| compound | space group | case | functional | remark | result |
|---|---|---|---|---|---|
| pentlandite-type Co8RhS8 | - | - | DFT (r2SCAN) | - | elastic shear modulus 71.1 GPa; Young's modulus E 177 GPa; Poisson's ratio ν 0.25; D_calc 5.81 g/cm³; bulk modulus under hydrostatic loading 116 GPa; universal anisotropy factor AU 0.19 |
| Yb3PbO | Pm-3m | holes | r2SCAN with spin–orbit coupling | The undoped crystal's own electrons and holes change the coefficient by 10 μV/K or more up to 10²¹ per cm³ at 300 K, up to 10²¹ at 600 K and up to 10²¹ at 900 K, and the second set's often at heavier doping and lower temperature too. Those values, of which some even have their sign reversed, hang on the overlap, and on giving electrons and holes the same relaxation time. r2SCAN can close a real gap; The holes are so heavy that they may hop rather than move in bands, which the calculation assumes | Seebeck coefficient at 900 K and a carrier concentration of 1e+18 cm⁻³ -98 uV/K; Seebeck coefficient at 900 K and a carrier concentration of 1e+19 cm⁻³ -98 uV/K; Seebeck coefficient at 900 K and a carrier concentration of 1e+20 cm⁻³ -99 uV/K; Seebeck coefficient at 900 K and a carrier concentration of 1e+21 cm⁻³ -102 uV/K |